Computed values

* KInO2 (Pna2_1): r2SCAN+rVV10 formation energy per atom -1.74 eV/atom